DFT results

formula & symmetry & theory & remark & result \\
\hline
SrCu$_2$O$_3$ & Cmmm & DFT-HSE06 & - & unit-cell volume (12 atoms) 159.7 Å³ \\
SnVAsO$_6$ & P312 & HISS & not the ground state & unit-cell volume 90.90 Å³; number of formula units Z 1 \\
MgBePb$_2$P$_4$ & I$\bar{4}$ & PET-OMAD-S (machine-learned potential) & - & unit-cell volume 370.6 Å³; number of formula units Z 2 \\
PbC$_4$NH$_5$S$_2$ & P$\bar{1}$ & DFT-r2SCAN & - & unit-cell volume (Z = 2) 341.9 Å³; volume per atom 13.15 Å³ \\
silver pyrovanadate (Ag$_4$V$_2$O$_7$) & Pbca & r2SCAN+D4 & - & unit-cell volume (208 atoms) 2773 Å³ \\
TiVSi4 & Amm2 & PET-OMat-S (machine-learned potential) & - & unit-cell volume 164.8 Å³; number of formula units Z 2 \\
La$_2$TiWS$_6$ & P2$_1$ & r2SCAN+rVV10 & - & unit-cell volume (Z = 2) 396.8 Å³ \\
BaAuAs & P63/mmc & r2SCAN+rVV10 & - & unit-cell volume (Z = 2) 162.1 Å³ \\
ZrTiPd & P4/nmm & DFT-r2SCAN & - & unit-cell volume 107.8 Å³; number of atoms in the cell 6 \\
GeBi$_2$Sb$_2$Te$_7$ & P3m1 & rev-vdW-DF2 & - & unit-cell volume 389.7 Å³; number of formula units Z 1 \\
RbAsF4 & C2/c & DFT-r2SCAN & - & unit-cell volume (Z = 4) 423.8 Å³ \\
cubic strontium difluoride & Fm$\bar{3}$m & DFT-r2SCAN & - & unit-cell volume (12 atoms) 194.8 Å³ \\
Li4Cr3MnO8 & P-1 & PBE+U & - & unit-cell volume 147.8 Å³; number of formula units Z 1; volume per atom 9.240 Å³ \\
SiSeS & P21/c & r2SCAN+rVV10 & - & unit-cell volume (12 atoms) 299.9 Å³ \\
cubic gallium monoarsenide & - & N12-SX & - & unit-cell volume 184.5 Å³; number of atoms in the cell 8 \\
FeMo$_3$B$_4$ & Pm & PET-OMat-S (machine-learned potential) & - & unit-cell volume (8 atoms) 79.20 Å³ \\
RbSbF6 & R-3 & DFT-PBEsol & - & unit-cell volume (hexagonal axes, Z = 3) 569.3 Å³ \\
AgCo4Ni3 & P3m1 & BEEF-vdW & - & unit-cell volume 95.88 Å³; number of atoms in the cell 8; volume per atom 11.99 Å³ \\
MgCd3B8 & P6/mmm & DFT-r2SCAN & - & unit-cell volume 128.2 Å³; number of formula units Z 1 \\
Ti$_2$V$_2$C$_3$ & R$\bar{3}$m & DFT-r2SCAN & - & unit-cell volume (hexagonal axes, 21 atoms) 219.9 Å³ \\
GdSnO & P4/nmm & MACE-MPA-0 (machine-learned potential) & - & unit-cell volume 128.5 Å³; number of atoms in the cell 6; volume per atom 21.41 Å³ \\
TlAu2PO4 & I-42m & DFT-r2SCAN & - & unit-cell volume 239.9 Å³; number of formula units Z 2; volume per atom 14.99 Å³ \\
V$_2$NbMoO$_8$ & Pm & PET-OMat-S (machine-learned potential) & doubtful: it relaxed to a cell whose proportions differ from the given one's by over 8% & unit-cell volume 136.9 Å³; number of formula units Z 1 \\
Ti$_5$Al$_2$C$_2$N & R$\bar{3}$m & DFT-r2SCAN & - & unit-cell volume (hexagonal axes) 385.8 Å³; number of atoms in the cell 30; volume per atom 12.86 Å³ \\